First-principles data

1. Ga1 Mn1 Pd1 Ru1 (F-43m, cubic): DFT (r2SCAN) free-carrier plasma energy without interband screening 3.37 eV, ħω of the lowest plasmon 14.03 eV, α_s (opaque sample) 46 %, daylight transmission at 10 nm thickness 21 %, average interband contribution to Im(ε) in the 800–2500 nm range 34
2. Al1 Ga1 Sr1 (P4/nmm, tetragonal): DFT (r2SCAN) free-carrier plasma energy without interband screening 2.77 eV, smallest principal Drude plasma energy ħω_p 1.05 eV, ħω of the lowest plasmon 12.04 eV, α_s (opaque sample) 45 %, daylight transmission at 10 nm thickness 13 %, hyperbolic spectral bandwidth Δ(ħω) 0.34 eV
3. Pa6C5H (C2/m, monoclinic): DFT (r2SCAN) free-carrier plasma energy without interband screening 4.39 eV, smallest principal Drude plasma energy ħω_p 4.24 eV, ħω of the lowest plasmon 16.76 eV, α_s (opaque sample) 47 %, daylight transmission at 10 nm thickness 25 %, hyperbolic spectral bandwidth Δ(ħω) 0.00 eV
4. Ba1 La1 S2 (R-3m, rhombohedral): r2SCAN+rVV10 free-carrier plasma energy without interband screening 4.13 eV, ħω of the lowest plasmon 1.75 eV, extent of the optically clear region above the plasmon energy 0.10 eV, α_s (opaque sample) 56 %, daylight transmission at 10 nm thickness 84 %, hyperbolic spectral bandwidth Δ(ħω) 0.00 eV
5. Ir3 La2 Ru1 Si4 (P-4m2, tetragonal): DFT (r2SCAN) free-carrier plasma energy without interband screening 3.60 eV, smallest principal Drude plasma energy ħω_p 3.05 eV, ħω of the lowest plasmon 16.26 eV, α_s (opaque sample) 50 %, daylight transmission at 10 nm thickness 32 %, hyperbolic spectral bandwidth Δ(ħω) 0.00 eV
6. C2 Hf4 P1 Si1 (P-6m2, hexagonal): DFT (r2SCAN) free-carrier plasma energy without interband screening 3.38 eV, smallest principal Drude plasma energy ħω_p 1.98 eV, ħω of the lowest plasmon 20.19 eV, localized surface plasmon resonance quality factor −ε_1/ε_2 at 633 nm 0.15, α_s (opaque sample) 47 %, daylight transmission at 10 nm thickness 28 %
7. Ni1 P2 Ru3 (Pmc21, orthorhombic): DFT (r2SCAN) free-carrier plasma energy without interband screening 2.48 eV, smallest principal Drude plasma energy ħω_p 2.17 eV, α_s (opaque sample) 43 %, daylight transmission at 10 nm thickness 20 %, hyperbolic spectral bandwidth Δ(ħω) 0.00 eV, average interband contribution to Im(ε) in the 800–2500 nm range 44
8. Al1 Ge4 Y4 (C2/m, monoclinic): DFT (r2SCAN) free-carrier plasma energy without interband screening 2.91 eV, smallest principal Drude plasma energy ħω_p 2.52 eV, ħω of the lowest plasmon 15.20 eV, α_s (opaque sample) 50 %, daylight transmission at 10 nm thickness 23 %, hyperbolic spectral bandwidth Δ(ħω) 0.00 eV
9. As2 Ir1 Sr1 (R-3m, rhombohedral): DFT (r2SCAN) free-carrier plasma energy without interband screening 3.72 eV, smallest principal Drude plasma energy ħω_p 2.71 eV, ħω of the lowest plasmon 16.76 eV, α_s (opaque sample) 58 %, daylight transmission at 10 nm thickness 39 %, hyperbolic spectral bandwidth Δ(ħω) 0.00 eV
10. NbWPd (P4/nmm): DFT (r2SCAN) free-carrier plasma energy without interband screening 4.56 eV, smallest principal Drude plasma energy ħω_p 4.04 eV, ħω of the lowest plasmon 14.17 eV, α_s (opaque sample) 41 %, daylight transmission at 10 nm thickness 13 %, hyperbolic spectral bandwidth Δ(ħω) 0.00 eV
11. In1 Pd1 Pr1 (P-62m, hexagonal): DFT (r2SCAN) free-carrier plasma energy without interband screening 3.47 eV, smallest principal Drude plasma energy ħω_p 2.92 eV, ħω of the lowest plasmon 11.78 eV, α_s (opaque sample) 44 %, daylight transmission at 10 nm thickness 25 %, hyperbolic spectral bandwidth Δ(ħω) 0.00 eV
12. Al1 Au4 La1 Mg2 (R-3m, rhombohedral): DFT (r2SCAN) free-carrier plasma energy without interband screening 5.05 eV, smallest principal Drude plasma energy ħω_p 4.13 eV, ħω of the lowest plasmon 11.61 eV, localized surface plasmon resonance quality factor −ε_1/ε_2 at 633 nm 0.56, α_s (opaque sample) 31 %, daylight transmission at 10 nm thickness 23 %